Calculated properties

r2SCAN run on Ag2CoTi2S6 (C2/m) finished: enthalpy of formation = -0.90 eV/atom
r²SCAN+rVV10 run on BaPd2SnSe4 (I-42m) finished: PDOS(E_F) of barium 5d orbitals per eV per atom of Ba = 0.019, PDOS(E_F) of palladium 4d orbitals per eV per atom of Pd = 0.30, PDOS(E_F) of tin 5s orbitals per eV per atom of Sn = 0.057, PDOS(E_F) of tin 5p orbitals per eV per atom of Sn = 0.061, PDOS(E_F) of selenium 4p orbitals per eV per atom of Se = 0.15
r2SCAN run on tetragonal TmCoGa5 (112) (P4/mmm), 2 Ga termination above TmCoGa finished: mean tensile surface stress (τ_11 + τ_22)/2 = 2.1 N/m
r2SCAN run on tetragonal Ni2Rh3Ir (P4/mmm) finished: net magnetic moment μ = 0.00 μB/atom
r²SCAN + SOC run on Cs2Pb(NO3)2Cl2 (I41/amd), holes finished: maximum PF/τ at 300 K = 6.9 ×10¹⁰ W/(m K² s), maximum PF/τ at 600 K = 13 ×10¹⁰ W/(m K² s), maximum PF/τ at 900 K = 18 ×10¹⁰ W/(m K² s)
r²SCAN+rVV10 run on monoclinic C4H16CaCl2N8O4 (P21/c) finished: n(C 2p) per atom summed over filled states = 1.6, barycentre of the filled part of the C 2p band referenced to the valence band edge E_v = -5.83 eV, n(O 2p) per atom summed over filled states = 4.8, barycentre of the filled part of the O 2p band referenced to the valence band edge E_v = -2.65 eV, n(N 2p) per atom summed over filled states = 4.2, barycentre of the filled part of the N 2p band referenced to the valence band edge E_v = -4.77 eV
r2SCAN run on tetragonal MgIn2GeN4 (I-42m) finished: frequency of the highest phonon mode = 722 cm^-1, maximum longitudinal phonon frequency at the Gamma point = 722 cm^-1, phonon band centre = 385 cm^-1, Debye temp. (from avg. phonon frequency) = 740 K, largest phonon band gap = 95 cm^-1, ZPE = 71.7 meV/atom
r2SCAN run on orthorhombic TiW (Amm2) finished: shear modulus = 74.1 GPa, modulus of elasticity = 198 GPa, transverse contraction ratio = 0.34, calculated density = 12 g/cm^3, universal anisotropy factor A_U = 0.03
r²SCAN+rVV10 run on Sb2Te(0001) (P-3m1) on GaS(0001) (P63/mmc) finished: minimum distance across the interface d_min = 3.67 Å, interface dipole barrier = -0.05 eV
r2SCAN run on tetragonal Li2AgVSe4 (I-4) finished: convex hull distance ΔE_hull = 43 meV/atom, E_coh per atom = 3.45 eV/atom, calculated density = 4.16 g/cm^3
r2SCAN run on ZrWAl (Imma) finished: electronic density of states at the Fermi level N(E_F) = 0.75 per eV per atom
r2SCAN run on Cu2HfTe3 (C2/m) finished: shortest Cu–Te distance = 2.57 Å, shortest Hf–Te distance = 2.74 Å